{"formula": "indium bismuth antimonide In4BiSb3", "sg": "P2/m", "xc": "HSE06 with spin-orbit coupling", "bandgap calculated using HSE06 with SOC [eV]": 0.00, "E_inv (HSE06, negative for inverted bands) [eV]": -0.01}